Computed values

| compound | symmetry | method | remark | result |
|---|---|---|---|---|
| Sn4Se4S | Cm | r²SCAN | - | unit-cell volume (18 atoms) 486.2 Å³ |
| WTiO4 | P2_1, monoclinic | MACE-MPA-0 (machine-learned potential) | - | unit-cell volume 129.6 Å³; number of formula units Z 2 |
| Ag2CdSnS2Se2 | Fmm2, orthorhombic | PET-OMAD-S (machine-learned potential) | - | unit-cell volume (Z = 4) 812.9 Å³ |
| Rb2MgPu2S6 | C2/m, monoclinic | r2SCAN+rVV10 | - | unit-cell volume (22 atoms) 623.3 Å³ |
| Ru2Al3 | I4/mmm | SevenNet-l3i5 (machine-learned potential) | - | unit-cell volume (10 atoms) 138.1 Å³; volume per atom 13.81 Å³ |
| SrLu11Ir12 | Cmmm | r²SCAN | - | unit-cell volume (48 atoms) 904.8 Å³ |
| PbGe | P6_3mc, hexagonal | TM | doubtful: the cell isn't fully relaxed | unit-cell volume (Z = 4) 250.3 Å³; volume per atom 31.28 Å³ |
| Au2CdZn | P4/mmm, tetragonal | r²SCAN | - | unit-cell volume 68.76 Å³; number of formula units Z 1 |
| Sr2BiTaO6 | Amm2, orthorhombic | PBEsol | - | unit-cell volume (Z = 2) 461.1 Å³ |
| NaEuCd2 | P4/mmm | SevenNet-l3i5 (machine-learned potential) | - | unit-cell volume 120.1 Å³; number of atoms in the cell 4 |
| Cu2NiF8 | Pbcn, orthorhombic | r2SCAN+U | - | unit-cell volume 468.2 Å³; number of formula units Z 4 |
| LiGe3SbTe5 | R3m | r2SCAN+rVV10 | - | unit-cell volume (hexagonal axes, 30 atoms) 820.5 Å³ |
| barium antimonate | P-31m, trigonal | PET-OMat-S (machine-learned potential) | - | unit-cell volume 147.7 Å³; number of formula units Z 1 |
| Ti4Co2Al3Ga3 | I4/mmm | PBEsol | - | unit-cell volume 337.3 Å³; number of formula units Z 2; volume per atom 14.05 Å³ |
| silver thiophosphate | I-42m, tetragonal | r²SCAN | - | unit-cell volume (16 atoms) 346.0 Å³; volume per atom 21.63 Å³ |
| YMgPt | P-62m, hexagonal | r²SCAN | - | unit-cell volume 191.2 Å³; number of atoms in the cell 9; volume per atom 21.24 Å³ |
| LaBi2O4Br | P4/mmm, tetragonal | rMS-RPBEl | - | unit-cell volume 153.1 Å³; number of atoms in the cell 8 |
| TiSn2Te6 | R-3 | r2SCAN+D3(BJ) | - | unit-cell volume (hexagonal axes) 822.1 Å³; number of atoms in the cell 27 |
| Cu2MgO4 | Pbcm, orthorhombic | r²SCAN | - | unit-cell volume 272.4 Å³; number of atoms in the cell 28; volume per atom 9.730 Å³ |
| NaBC | P6_3/mmc, hexagonal | r²SCAN | - | unit-cell volume 56.70 Å³; number of atoms in the cell 6 |
| geversite (platinum diantimonide) | - | rev-vdW-DF2 | - | unit-cell volume (12 atoms) 286.6 Å³; volume per atom 23.88 Å³ |
| Lu2Be2SiO7 | P-421m | r²SCAN | - | unit-cell volume (24 atoms) 243.8 Å³ |
| BeNi | Pm-3m | PBEsol | - | unit-cell volume (Z = 1) 17.40 Å³ |
| NaTe | P-1, triclinic | r²SCAN | - | unit-cell volume 141.7 Å³; number of atoms in the cell 4; volume per atom 35.42 Å³ |
| Sr2HfTiO6 | P4/mmm | MACE-MPA-0 (machine-learned potential) | - | unit-cell volume 132.1 Å³; number of atoms in the cell 10 |
| Pb2Sn2SeSTe2 | P2/m, monoclinic | r²SCAN | - | unit-cell volume 241.5 Å³; number of atoms in the cell 8 |
| CoV2S4 | C2/m, monoclinic | PBEsol | - | unit-cell volume 191.3 Å³; number of atoms in the cell 14 |
| Ca3InGa2 | P4/mmm, tetragonal | r²SCAN | - | unit-cell volume 153.4 Å³; number of formula units Z 1; volume per atom 25.57 Å³ |
| InGaO2 | Pbca, orthorhombic | r²SCAN | - | unit-cell volume 954.2 Å³; number of formula units Z 16; volume per atom 14.91 Å³ |
| Ta2W3Al6 | Amm2, orthorhombic | PBEsol | - | unit-cell volume (Z = 2) 340.7 Å³ |
| lithium manganese oxide | P4_1, tetragonal | r2SCAN+U | - | unit-cell volume 282.0 Å³; number of atoms in the cell 28 |
| PtAgF4 | C2/m, monoclinic | PBEsol | - | unit-cell volume 181.4 Å³; number of atoms in the cell 12 |